Simulation summary

Within r²SCAN, Br5ClCs2Ru [I4mm, #107] is found to have a unit cell volume (18 atoms) of 619.3 Å³.
Hg3SiS2F6 [P-3m1] was studied in r²SCAN+D3(BJ), where its cell volume V (12 atoms) equals 206.0 Å³.
InSe2 [Cmcm] was studied in r²SCAN, where its volume of the conventional unit cell equals 296.6 Å³ and its number of formula units Z equals 4.
Within GGA-PBE, CrNiO6Ti2 [R3, #146] (remark: not the ground state) is found to have a cell volume V (hexagonal axes) of 306.9 Å³, a number of formula units Z of 3 and a volume per atom of 10.23 Å³.
Au6Ba2MgTl5 [Pm, #6] was studied in r²SCAN, where its unit cell volume equals 362.6 Å³, its number of formula units Z equals 1 and its volume per atom equals 25.90 Å³.
IrNi [R-3m] was studied in PET-OMAD-S (machine-learned potential), where its unit-cell volume (hexagonal axes, Z = 3) equals 74.61 Å³.
SbAs3O4F4 [P1] was studied in r²SCAN+D3(BJ), where its cell volume V equals 199.1 Å³ and its number of atoms in the cell equals 12.
Cd5SeTe4 [I-4, #82] was studied in Stillinger-Weber (force field), where its unit-cell volume equals 652.4 Å³ and its number of atoms in the cell equals 20.
Within r²SCAN, C4Ta5Zr [P3m1, #156] is found to have a conventional cell volume (Z = 1) of 136.2 Å³ and a volume per atom of 13.62 Å³.
Within SevenNet-0 (machine-learned potential), rhombohedral CuO2Sc is found to have a volume of the conventional unit cell (hexagonal axes, Z = 3) of 156.6 Å³.
Within r²SCAN-L, TaTiCN [Pmm2] is found to have a unit cell volume of 43.34 Å³, a number of atoms in the cell of 4 and a volume per atom of 10.84 Å³.
AgGeNaS3 [P21, #4] was studied in PET-MAD-S 1.6 (machine-learned potential), where its unit cell volume equals 284.8 Å³ and its number of atoms in the cell equals 12.
Within PET-OMAD-S (machine-learned potential), Al4As3Ga2N3 [Cm, #8] (remark: doubtful: this method may have relaxed the cell to another structure than the given one) is found to have a unit cell volume (24 atoms) of 396.6 Å³.
Cl6Fr2Hf [P-3m1, #164] was studied in HSE, where its cell volume equals 304.7 Å³ and its number of formula units Z equals 1.
La2NaSSe3Tl [Pm, #6] was studied in PET-OMat-S (machine-learned potential), where its unit cell volume (Z = 1) equals 243.9 Å³.
low-temperature phase BiMn was studied in GGA-PBEsol, where its unit cell volume equals 86.82 Å³ and its number of atoms in the cell equals 4.
GeO3Zn [R32, #155] was studied in GGA-PBEsol, where its cell volume (hexagonal axes) equals 294.8 Å³ and its number of atoms in the cell equals 30.
AsBrCdHg [Pmma, #51] was studied in r²SCAN+rVV10, where its unit cell volume (Z = 4) equals 486.9 Å³.
Within r²SCAN+SOC, AsTa [Cmcm, #63] is found to have a conventional cell volume (Z = 12) of 407.5 Å³.
Al4Mn3Zn [P4/nmm, #129] was studied in r²SCAN, where its unit-cell volume (16 atoms) equals 226.2 Å³.
Cl8Fe2FrNa [C2/m, #12] was studied in r²SCAN+U+rVV10, where its unit-cell volume (Z = 2) equals 726.7 Å³ and its volume per atom equals 30.28 Å³.
Within r²SCAN, LaLi3N2 [Pmc21, #26] is found to have a unit cell volume (12 atoms) of 139.8 Å³.
Fr2PIBr4 [I4mm] was studied in MS0, where its volume of the conventional unit cell (16 atoms) equals 690.0 Å³ and its volume per atom equals 43.13 Å³.
Within r²SCAN, CdHgS2 [I-42d, #122] is found to have a volume of the conventional unit cell of 411.3 Å³, a number of formula units Z of 4 and a volume per atom of 25.70 Å³.